Stillinger-Weber (force field) predicts that Zn7HgTe8 [Pm] has a volume of the unit cell of 464.0 Å³ and a number of formula units Z of 1.
PBEsol gives AlNi5Re [P4/mmm] a volume of the unit cell (Z = 1) of 86.02 Å³ and a volume per atom of 12.29 Å³.
r2SCAN predicts that Nb5CN4 [R-3m] has a volume of the unit cell (hexagonal axes, 30 atoms) of 326.1 Å³.
PBEsol predicts that HfMoS4 [Cmmm] has a volume of the unit cell of 239.6 Å³ and a number of atoms in the cell of 12.
r2SCAN gives NbLa3O7 [Pnma] a volume of the unit cell of 666.2 Å³ and a number of formula units Z of 4.
HSE06 gives TaSi4GeC4 [Cm] a volume of the unit cell (20 atoms) of 251.0 Å³ and a volume per atom of 12.55 Å³.
r2SCAN predicts that MgLi2Si [R-3m] has a volume of the unit cell (hexagonal axes) of 403.2 Å³, a number of formula units Z of 6 and a volume per atom of 16.80 Å³.
r2SCAN+rVV10 gives IrPtS4 [C2/m] a volume of the unit cell of 209.2 Å³, a number of atoms in the cell of 12 and a volume per atom of 17.43 Å³.
PET-OMat-S (machine-learned potential) predicts that Ca3S2BrCl [Cm] has a volume of the unit cell (14 atoms) of 391.7 Å³.
r2SCAN gives Ta8LaN [I4/mmm] a volume of the unit cell of 366.0 Å³ and a number of atoms in the cell of 20.
AM05 predicts that Rh2VSn [I4/mmm] has a volume of the unit cell (Z = 2) of 117.8 Å³ and a volume per atom of 14.73 Å³.
PBEsol predicts that AgCuPt3Ti [Pm] has a volume of the unit cell (6 atoms) of 87.39 Å³.
HSEsol predicts that In2Be15Mg7Te24 [P1] has a volume of the unit cell of 1240 Å³, a number of formula units Z of 1 and a volume per atom of 25.84 Å³.
r2SCAN+D4 predicts that I-Cu2WS4 [I-42m] has a volume of the unit cell (14 atoms) of 297.1 Å³ and a volume per atom of 21.22 Å³.
r2SCAN+rVV10 predicts that NiNa2O2 [Cmc21] has a volume of the unit cell of 229.6 Å³, a number of formula units Z of 4 and a volume per atom of 11.48 Å³.
r2SCAN+rVV10 gives In5Pd6Li5 [C2/m] a volume of the unit cell (32 atoms) of 516.2 Å³.
PBEsol gives Hf3Ta2WN6 [P3m1] a volume of the unit cell of 129.2 Å³, a number of formula units Z of 1 and a volume per atom of 10.76 Å³.
vdW-DF3-opt2 predicts that Al3Pt3NbTi [Pmm2] has a volume of the unit cell (Z = 1) of 122.9 Å³ and a volume per atom of 15.36 Å³.
r2SCAN gives SnIn3Y2 [Pmm2] a volume of the unit cell (Z = 1) of 152.9 Å³.
r2SCAN+U predicts that RuV3O8 [C2/m] has a volume of the unit cell of 241.0 Å³, a number of atoms in the cell of 24 and a volume per atom of 10.04 Å³.
r2SCAN gives Pb4STe3 [R-3m] a volume of the unit cell (hexagonal axes) of 1567 Å³ and a number of formula units Z of 6.
PBE predicts that ordered Zn0.5Cd0.5Te [P-4m2] has a volume of the unit cell (4 atoms) of 131.9 Å³ and a volume per atom of 32.99 Å³.
r2SCAN gives RuCuSrO6 [C2] a volume of the unit cell of 240.3 Å³ and a number of atoms in the cell of 18.
PBE gives rock-salt ZrC [Fm-3m] a volume of the unit cell (8 atoms) of 104.7 Å³ and a volume per atom of 13.09 Å³.
PBEsol predicts that RuCoNb4Ta4 [Cmmm] (remark: doubtful: it relaxed to a cell whose proportions differ from the given one's by over 8%) has a volume of the unit cell of 327.2 Å³, a number of atoms in the cell of 20 and a volume per atom of 16.36 Å³.
HSE06 gives Y2CaGeO6 [R-3] a volume of the unit cell (hexagonal axes) of 377.4 Å³ and a number of atoms in the cell of 30.
optPBE-vdW predicts that ZrSnPtSe6 [Cm] has a volume of the unit cell (Z = 2) of 460.2 Å³.
r2SCAN predicts that SrCaLi2HfSe5 [Cm] has a volume of the unit cell of 471.2 Å³ and a number of atoms in the cell of 20.
r2SCAN predicts that VO [Cmcm] has a volume of the unit cell (16 atoms) of 157.3 Å³.
r2SCAN gives SnGeSi4 [Imm2] a volume of the unit cell (12 atoms) of 270.9 Å³ and a volume per atom of 22.58 Å³.
r2SCAN+rVV10 predicts that In3AsTe3 [Cm] has a volume of the unit cell of 469.3 Å³ and a number of atoms in the cell of 14.
HSE06 gives Al5AuMoW [Pmm2] a volume of the unit cell of 120.4 Å³ and a number of atoms in the cell of 8.